Computed values

According to LDA, Rb3AgBr4 (Pm-3m) (remark: doubtful: it includes the strain energy of another functional's geometry) has an alloy formation enthalpy from the Fm-3m parent compounds RbBr and AgBr of 121.9 meV/atom.